{"compound": "antiperovskite Ti3InN", "system": "Zr-on-Ti substitution (Zr_Ti), x_Zr = 8.33%", "method": "DFT-r2SCAN", "calculated highest occupied to lowest unoccupied eigenvalue gap [eV]": 0.000}
{"compound": "KPtBi", "space_group": "P-6m2", "method": "r2SCAN+rVV10", "bulk elastic modulus [GPa]": 38}
{"compound": "Cs4CaSn3Cl12", "space_group": "Im-3m", "method": "DFT-HSE06", "calculated band gap [eV]": 2.38}
{"compound": "ScxMn1−xS (x = 0.25)", "space_group": "Fm-3m", "system": "configurationally random alloy", "method": "DFT-r2SCAN", "average sphere-integrated spin moment magnitude per Mn atom [μB]": 4.24, "average sphere-integrated spin moment magnitude per Sc atom [μB]": 0.14}